According to DFT-PBEsol, intermetallic MnIr<sub>5</sub> (Cmmm, orthorhombic) has a volume of the conventional unit cell of 163.6 Å³, a number of formula units Z of 2 and a volume per atom of 13.63 Å³.
According to PET-OMAD-S (machine-learned potential), Ba<sub>2</sub>ZrSnO<sub>6</sub> (barium zirconium tin oxide) (I4/m, tetragonal) has a volume of the conventional unit cell of 286.1 Å³ and a number of atoms in the cell of 20.